First-principles data

At the PET-OMAD-S (machine-learned potential) level, SrMgAg [P4/nmm, #129] shows a unit cell volume (Z = 2) of 164.9 Å³.